Calculated properties

Calculations on LiBa2AgP2 (P-6m2) with DFT (PBEsol) yield a unit cell volume of 148.8 Å³, a number of formula units Z of 1 and a volume per atom of 24.80 Å³. Calculations on SrTmInBr6 (P-31c) with r²SCAN+rVV10 yield a unit cell volume of 654.3 Å³ and a number of atoms in the cell of 18. With r²SCAN+U, we obtain for LiNi2CrO4 (P2/m) a cell volume V of 70.72 Å³ and a number of atoms in the cell of 8. With DFT (PBEsol), we obtain for Ni2Al3 (P6_3/mmc) a unit cell volume (10 atoms) of 144.9 Å³. Calculations on LiSr4BiTe3 (P4/nmm) with r²SCAN+rVV10 yield a cell volume V (Z = 2) of 621.9 Å³. With BEEF-vdW, we obtain for CuInSbS4 (Imma) a unit-cell volume (28 atoms) of 622.1 Å³. Calculations on YNiSn (P-62m) with r2SCAN meta-GGA yield a unit-cell volume of 178.6 Å³ and a number of formula units Z of 3. With r2SCAN meta-GGA, we obtain for TiIn2Sn (I4/mmm) a unit-cell volume (Z = 2) of 170.6 Å³. With DFT (PBEsol), we obtain for Mg4ZnS4Te (Imm2) a unit cell volume of 473.8 Å³, a number of atoms in the cell of 20 and a volume per atom of 23.69 Å³. With OFR2, we obtain for InAl2 (R-3m) a cell volume (hexagonal axes) of 204.7 Å³, a number of atoms in the cell of 9 and a volume per atom of 22.74 Å³. Calculations on Cr3Si-type Nb3Pt with DFT (PBE) yield a unit cell volume (Z = 2) of 139.7 Å³. With PET-OMat-S (machine-learned potential), we obtain for CrGa3 (I4/mmm) (remark: not the ground state) a volume of the conventional unit cell of 245.9 Å³ and a number of formula units Z of 4. With DFT (PBE), we obtain for Co3NiN (Pm-3m) a cell volume V of 51.40 Å³ and a number of formula units Z of 1. With r2SCAN meta-GGA, we obtain for ZnGa2O4 (R3m) a cell volume V (hexagonal axes) of 866.9 Å³ and a number of atoms in the cell of 84. With PET-OMat-S (machine-learned potential), we obtain for ZrTaRu (I4mm) a unit cell volume of 107.5 Å³, a number of atoms in the cell of 6 and a volume per atom of 17.91 Å³. With r2SCAN meta-GGA, we obtain for Sr2AgAl (P2_1/m) a unit cell volume of 263.5 Å³ and a number of formula units Z of 2.